Calculated properties

1. Ba5 Si1 [#123]: PET-OMat-S (machine-learned potential) shear modulus (VRH average) 6.97 GPa, Young's modulus E in the Hill approximation 17.22 GPa, elastic stiffness constant C11 28.73 GPa, elastic stiffness constant C12 2.93 GPa, elastic stiffness constant C13 5.64 GPa, elastic stiffness constant C33 14.74 GPa
2. BeZn2CdS4 [P-42m]: SevenNet-0 (machine-learned potential) shear modulus (VRH average) 29.85 GPa, Young's modulus E in the Hill approximation 78.60 GPa, Γ-point frequency of the computational cell's topmost phonon branch 481.0 cm^-1, alloy formation enthalpy from the P-43m parent compounds BeCd3S4 and BeZn3S4 16.77 meV atom⁻¹, Poisson's ratio (Hill) 0.317, aggregate compressional wave velocity V_P 5.300 km s⁻¹